Computed values

| Compound | Space group | System | Theory | Result |
|---|---|---|---|---|
| hexagonal HoCuIn | No. 189 | - | r2SCAN | constant-volume heat capacity at 50 K 33.9 J/(mol K); constant-volume heat capacity at 100 K 59.1 J/(mol K); constant-volume heat capacity at 200 K 70.2 J/(mol K); constant-volume heat capacity at 298 K 72.6 J/(mol K); constant-volume heat capacity at 600 K 74.4 J/(mol K); constant-volume heat capacity at 1000 K 74.7 J/(mol K) |
| tetragonal Ti₃Ge | No. 82 | - | r2SCAN | constant-volume heat capacity at 50 K 17.2 J/(mol K); constant-volume heat capacity at 100 K 52.8 J/(mol K); constant-volume heat capacity at 200 K 83.2 J/(mol K); constant-volume heat capacity at 298 K 91.6 J/(mol K); constant-volume heat capacity at 600 K 97.6 J/(mol K); constant-volume heat capacity at 1000 K 99.2 J/(mol K) |
| tetragonal LaAg₂Si₂ | No. 129 | - | r2SCAN | energy above the convex hull 139 meV atom⁻¹; cohesive energy Ec 4.15 eV atom⁻¹; density of states at the Fermi level 0.32 per eV per atom; γ_band 3.80 mJ/(mol K²); mass density 6.80 g/cm3 |
| tetragonal La₅Ru₂In | No. 140 | - | r2SCAN | energy above the convex hull 38 meV atom⁻¹; cohesive energy Ec 4.73 eV atom⁻¹; density of states at the Fermi level 0.98 per eV per atom; γ_band 18.48 mJ/(mol K²); mass density 7.18 g/cm3 |
| orthorhombic MoPt | No. 51 | - | PBEsol+DMFT | Sommerfeld coefficient 4.238 mJ/(mol K²) |
| monoclinic Sr₆PtZn₂ | No. 14 | - | r2SCAN | energy above the convex hull 44 meV atom⁻¹; cohesive energy Ec 2.46 eV atom⁻¹; density of states at the Fermi level 0.70 per eV per atom; γ_band 14.85 mJ/(mol K²); mass density 3.97 g/cm3; DFT+SOC formation energy -0.289 eV atom⁻¹ |
| trigonal TaTiN | No. 164 | - | PBEsol+DMFT | Sommerfeld coefficient 2.739 mJ/(mol K²) |
| cubic TiFe₄Ir | No. 216 | uniaxially strained by -2.4% along [001] | PBEsol+DMFT | Sommerfeld coefficient 109.50 mJ/(mol K²) |